{"compound": "tetragonal BiLa2SbTe2", "space_group": "P-4m2", "method": "DFT-HSE06", "theoretical band-gap energy [eV]": 0.00}
{"compound": "triclinic Ta2NiCl12", "space_group": "P-1", "system": "-2.4% uniaxial strain along [100]", "method": "DFT-HSE06", "theoretical band-gap energy [eV]": 3.57}
{"compound": "triclinic MnAl(HPO4)2(OH)·6H2O", "space_group": "P-1", "method": "DFT-HSE06", "theoretical band-gap energy [eV]": 5.43}
{"compound": "triclinic NpNaRb2F6", "space_group": "P-1", "method": "DFT-HSE06", "theoretical band-gap energy [eV]": 2.69}